According to HSE06 hybrid DFT, N substituting for O (site 2 of 7) in BaCoP2O7 [P-1] (3.57% N) has a computed largest energy gap near the Fermi level of 2.885 eV, a computed HOMO-LUMO energy gap ΔE_HL of 2.885 eV, a total spin moment per cell of 13 μB and a largest on-site spin moment of 2.913 μB.
When Ta2O5 (phase not stated) is measured, the band gap is 4.0 eV (approximate). According to HSE12s, B-ditantalum pentoxide [No. 15] has a computed largest energy gap near the Fermi level of 4.875 eV and a computed HOMO-LUMO energy gap ΔE_HL of 4.875 eV.
At the DFT (PBEsol) level, CsAuTe [Pmma] shows a computed largest energy gap near the Fermi level of 1.037 eV and a computed HOMO-LUMO energy gap ΔE_HL of 1.037 eV.
According to mTASK, AlIrTaLi [No. 216] has a computed largest energy gap near the Fermi level of 0.807 eV and a computed HOMO-LUMO energy gap ΔE_HL of 0.807 eV.
In the lab, undoped SiC (24R, R3m) shows a band gap of 2.73 eV (indirect, exciton energy gap (exciton binding energy not added), low temperature, optical absorption and luminescence). At the DFT (PBEsol) level, Li on the Si site (LiSi) (site 4 of 8) in 24R-carborundum (3.12% Li doping) (remark: doubtful) shows a computed largest energy gap near the Fermi level of 0.501 eV.
According to HSE06 hybrid DFT, a neutral As monovacancy (VAs) (4-fold site) in Be4RbAs3 [No. 123] (32-site supercell) has a computed largest energy gap near the Fermi level of 1.153 eV, a computed HOMO-LUMO energy gap ΔE_HL of 0.000 eV, a total spin moment per cell of 0.999 μB and a largest on-site spin moment of 0.067 μB.
At the RS-DDH level, a neutral O monovacancy (VO) in CdBaOSe [No. 186] (32-site supercell) shows a computed largest energy gap near the Fermi level of 1.925 eV and a computed HOMO-LUMO energy gap ΔE_HL of 1.925 eV.
Measurements on undoped Sc2S3 (Fddd) find a band gap of 2.8 eV. According to DFT (PBEsol), La on the Sc site (LaSc) (site 2 of 2) in Sc2S3 (discandium trisulfide) [No. 70] (6.25% La doping) has a computed largest energy gap near the Fermi level of 0.922 eV and a computed HOMO-LUMO energy gap ΔE_HL of 0.922 eV.
At the HSE06 hybrid DFT level, a sheet of CaZnAsCl shows a computed largest energy gap near the Fermi level of 1.804 eV and a computed HOMO-LUMO energy gap ΔE_HL of 1.804 eV.
According to HISS, Cu2Y2O5 [No. 62] has a computed largest energy gap near the Fermi level of 3.338 eV and a computed HOMO-LUMO energy gap ΔE_HL of 0.364 eV.
When undoped SiSe2 (phase not stated) is measured, the band gap is 2.4 eV. At the r2SCAN+D4 level, Sb on the Si site (SbSi) in orthorhombic silicon(IV) selenide (site fraction 1/16) shows a computed largest energy gap near the Fermi level of 1.200 eV and a computed HOMO-LUMO energy gap ΔE_HL of 0.549 eV.
According to GW (G0W0 from PBEsol), SnCs2Br2Cl4 [No. 139] (remark: doubtful) has a computed largest energy gap near the Fermi level of 4.304 eV.
According to r2SCAN0, Se on the Br site (SeBr) in K3F2Br [No. 71] (site fraction 1/5) has a computed largest energy gap near the Fermi level of 3.083 eV, a computed HOMO-LUMO energy gap ΔE_HL of 2.736 eV, a total spin moment per cell of 1 μB and a largest on-site spin moment of 0.833 μB.
According to GFN1-xTB (tight binding), Te substituting for Se (site 4 of 4) in W3MoSe8 [P-6m2] (1 in 24) (remark: doubtful: it relaxed to a cell whose proportions differ from the given one's by over 8%) has a computed largest energy gap near the Fermi level of 0.884 eV and a computed HOMO-LUMO energy gap ΔE_HL of 0.884 eV.
At the revPBE0 level, Ruddlesden-Popper Ba2ZrO4 [I4/mmm] shows a computed largest energy gap near the Fermi level of 5.392 eV and a computed HOMO-LUMO energy gap ΔE_HL of 5.392 eV.
According to DFT-LDA, Te on the S site (TeS) in Zn3CdS2Se2 [No. 115] (site fraction 1/8) has a computed largest energy gap near the Fermi level of 0.854 eV and a computed HOMO-LUMO energy gap ΔE_HL of 0.854 eV.